| crystal | symmetry | functional | ħω_p (intraband, unscreened) [eV] | lowest bulk plasmon energy [eV] | LSPR quality factor −ε′/ε″ (λ = 633 nm) | solar absorptance αs (opaque) [%] | daylight transmission at 10 nm thickness [%] | spectral width of the indefinite-permittivity range [eV] |
|---|---|---|---|---|---|---|---|---|
| tetragonal La5MgSc2 | I4mm | r²SCAN | 2.49 | 10.62 | 0.69 | 29 | 21 | 0.00 |